Bi4InSe7 (P-3m1) by r2SCAN+rVV10 → energy above the convex hull 39 meV/atom, cohesive energy of the solid 3.08 eV atom⁻¹, density of states at the Fermi level 0.63 per eV per atom, Sommerfeld parameter γ from the bare DOS at E_F 17.9 mJ/(mol K²), calculated density 7.34 g/cm^3, heat of formation with spin-orbit effects included -0.364 eV atom⁻¹
Th6OsCl15 (Im-3m) by r2SCAN+rVV10 → energy above the convex hull 1 meV/atom, cohesive energy of the solid 5.27 eV atom⁻¹, density of states at the Fermi level 0.33 per eV per atom, Sommerfeld parameter γ from the bare DOS at E_F 16.9 mJ/(mol K²), calculated density 5.00 g/cm^3, heat of formation with spin-orbit effects included -2.248 eV atom⁻¹
Sr2GaSn6 (Amm2) by r2SCAN meta-GGA → energy above the convex hull 107 meV/atom, cohesive energy of the solid 3.20 eV atom⁻¹, density of states at the Fermi level 0.29 per eV per atom, Sommerfeld parameter γ from the bare DOS at E_F 6.12 mJ/(mol K²), calculated density 5.95 g/cm^3, heat of formation with spin-orbit effects included -0.313 eV atom⁻¹
C54 TiGe2 by r2SCAN meta-GGA → energy above the convex hull 49 meV/atom, cohesive energy of the solid 4.54 eV atom⁻¹, density of states at the Fermi level 0.33 per eV per atom, Sommerfeld parameter γ from the bare DOS at E_F 2.31 mJ/(mol K²), calculated density 6.75 g/cm^3 [experimental value: density = 6.69 g/cm³ (TiSi2 type, X-ray)]
NiZnSn (F-43m) by r2SCAN meta-GGA → energy above the convex hull 36 meV/atom, cohesive energy of the solid 3.29 eV atom⁻¹, density of states at the Fermi level 0.41 per eV per atom, Sommerfeld parameter γ from the bare DOS at E_F 2.91 mJ/(mol K²), calculated density 7.93 g/cm^3, heat of formation with spin-orbit effects included -0.159 eV atom⁻¹
FrZn3F9 (P6/mmm) by r2SCAN meta-GGA → energy above the convex hull 0.0 meV/atom, density of states at the Fermi level 0.37 per eV per atom, Sommerfeld parameter γ from the bare DOS at E_F 11.3 mJ/(mol K²), calculated density 5.30 g/cm^3, heat of formation with spin-orbit effects included -2.287 eV atom⁻¹
HfTiW (Imma) by r2SCAN meta-GGA → energy above the convex hull 115 meV/atom, cohesive energy of the solid 6.31 eV atom⁻¹, density of states at the Fermi level 1.57 per eV per atom, Sommerfeld parameter γ from the bare DOS at E_F 11.10 mJ/(mol K²), calculated density 12.44 g/cm^3, heat of formation with spin-orbit effects included 0.024 eV atom⁻¹
Cs2PaW3O12 (R-3m) by r2SCAN meta-GGA → energy above the convex hull 24 meV/atom, cohesive energy of the solid 6.30 eV atom⁻¹, density of states at the Fermi level 0.37 per eV per atom, Sommerfeld parameter γ from the bare DOS at E_F 15.8 mJ/(mol K²), calculated density 6.95 g/cm^3, heat of formation with spin-orbit effects included -2.647 eV atom⁻¹
Sc2Rh5Ge (Pbam) by r2SCAN meta-GGA → energy above the convex hull 0.0 meV/atom, cohesive energy of the solid 5.74 eV atom⁻¹, density of states at the Fermi level 0.57 per eV per atom, Sommerfeld parameter γ from the bare DOS at E_F 10.64 mJ/(mol K²), calculated density 9.51 g/cm^3
Ta4Nb3Au2 (C2/m) by r2SCAN meta-GGA → energy above the convex hull 91 meV/atom, cohesive energy of the solid 6.47 eV atom⁻¹, density of states at the Fermi level 0.84 per eV per atom, Sommerfeld parameter γ from the bare DOS at E_F 17.73 mJ/(mol K²), calculated density 14.47 g/cm^3, heat of formation with spin-orbit effects included -0.050 eV atom⁻¹
Ag4BiP10 (R3m) by r2SCAN meta-GGA → energy above the convex hull 33 meV/atom, cohesive energy of the solid 3.19 eV atom⁻¹, density of states at the Fermi level 0.17 per eV per atom, Sommerfeld parameter γ from the bare DOS at E_F 5.9 mJ/(mol K²), calculated density 5.03 g/cm^3, heat of formation with spin-orbit effects included -0.011 eV atom⁻¹
Sc2Co5InSi2 (P4/mbm) by r2SCAN meta-GGA → energy above the convex hull 100 meV/atom, cohesive energy of the solid 4.74 eV atom⁻¹, density of states at the Fermi level 0.37 per eV per atom, Sommerfeld parameter γ from the bare DOS at E_F 8.8 mJ/(mol K²), calculated density 6.68 g/cm^3
Pd3AuGa2 (Ibam) by r2SCAN meta-GGA → energy above the convex hull 73 meV/atom, cohesive energy of the solid 4.04 eV atom⁻¹, density of states at the Fermi level 0.25 per eV per atom, Sommerfeld parameter γ from the bare DOS at E_F 3.54 mJ/(mol K²), calculated density 11.48 g/cm^3, heat of formation with spin-orbit effects included -0.473 eV atom⁻¹
TiPd6Bi (P4/mmm) by r2SCAN meta-GGA → energy above the convex hull 18 meV/atom, cohesive energy of the solid 4.38 eV atom⁻¹, density of states at the Fermi level 0.48 per eV per atom, Sommerfeld parameter γ from the bare DOS at E_F 8.96 mJ/(mol K²), calculated density 11.61 g/cm^3, heat of formation with spin-orbit effects included -0.413 eV atom⁻¹
Mn2RuRh (P4/mmm) by r2SCAN meta-GGA → energy above the convex hull 27 meV/atom, cohesive energy of the solid 4.81 eV atom⁻¹, density of states at the Fermi level 0.59 per eV per atom, Sommerfeld parameter γ from the bare DOS at E_F 5.56 mJ/(mol K²), calculated density 9.55 g/cm^3
CrMn3Rh12 (P4/mmm) by r2SCAN meta-GGA → energy above the convex hull 8 meV/atom, cohesive energy of the solid 5.10 eV atom⁻¹, density of states at the Fermi level 0.97 per eV per atom, Sommerfeld parameter γ from the bare DOS at E_F 36.6 mJ/(mol K²), calculated density 11.02 g/cm^3
Zr2InAl (P4/mmm) by r2SCAN meta-GGA → energy above the convex hull 19 meV/atom, cohesive energy of the solid 4.81 eV atom⁻¹, density of states at the Fermi level 0.67 per eV per atom, Sommerfeld parameter γ from the bare DOS at E_F 6.32 mJ/(mol K²), calculated density 6.54 g/cm^3
Y2NiPt3Ga4 (P-4m2) by r2SCAN meta-GGA → energy above the convex hull 35 meV/atom, cohesive energy of the solid 5.07 eV atom⁻¹, density of states at the Fermi level 0.53 per eV per atom, Sommerfeld parameter γ from the bare DOS at E_F 12.6 mJ/(mol K²), calculated density 10.24 g/cm^3, heat of formation with spin-orbit effects included -0.932 eV atom⁻¹
Sc2IrSi (Amm2) by r2SCAN meta-GGA → energy above the convex hull 109 meV/atom, cohesive energy of the solid 5.88 eV atom⁻¹, density of states at the Fermi level 0.60 per eV per atom, Sommerfeld parameter γ from the bare DOS at E_F 5.64 mJ/(mol K²), calculated density 6.95 g/cm^3, heat of formation with spin-orbit effects included -0.916 eV atom⁻¹
YRhPdZn (F-43m) by r2SCAN meta-GGA → energy above the convex hull 71 meV/atom, cohesive energy of the solid 4.48 eV atom⁻¹, density of states at the Fermi level 0.54 per eV per atom, Sommerfeld parameter γ from the bare DOS at E_F 5.04 mJ/(mol K²), calculated density 8.89 g/cm^3
HfNi2Si2 (P4/nmm) by r2SCAN meta-GGA → energy above the convex hull 7 meV/atom, cohesive energy of the solid 5.77 eV atom⁻¹, density of states at the Fermi level 0.36 per eV per atom, Sommerfeld parameter γ from the bare DOS at E_F 4.30 mJ/(mol K²), calculated density 8.80 g/cm^3, heat of formation with spin-orbit effects included -0.765 eV atom⁻¹
K2PaTeO6 (P4mm) by r2SCAN meta-GGA → energy above the convex hull 64 meV/atom, cohesive energy of the solid 5.08 eV atom⁻¹, density of states at the Fermi level 0.14 per eV per atom, Sommerfeld parameter γ from the bare DOS at E_F 3.3 mJ/(mol K²), calculated density 5.80 g/cm^3, heat of formation with spin-orbit effects included -2.348 eV atom⁻¹
ScTiPt6 (P4/mmm) by r2SCAN meta-GGA → energy above the convex hull 0.0 meV/atom, cohesive energy of the solid 6.39 eV atom⁻¹, density of states at the Fermi level 0.43 per eV per atom, Sommerfeld parameter γ from the bare DOS at E_F 8.16 mJ/(mol K²), calculated density 17.04 g/cm^3, heat of formation with spin-orbit effects included -1.016 eV atom⁻¹
Ca4PtZn3 (Pmm2) by r2SCAN meta-GGA → energy above the convex hull 25 meV/atom, cohesive energy of the solid 2.78 eV atom⁻¹, density of states at the Fermi level 0.66 per eV per atom, Sommerfeld parameter γ from the bare DOS at E_F 12.48 mJ/(mol K²), calculated density 4.54 g/cm^3, heat of formation with spin-orbit effects included -0.465 eV atom⁻¹